{"compound": "B2AsP", "space_group": "I-42d", "method": "r²SCAN+rVV10", "lattice thermal conductivity in its best direction at 300 K by the Boltzmann equation in r2SCAN [W/(m K)]": 268.94}
{"compound": "MoLu2O6", "space_group": "C2/c", "method": "r²SCAN", "lattice thermal conductivity in its best direction at 300 K by the Boltzmann equation in r2SCAN [W/(m K)]": 3.27}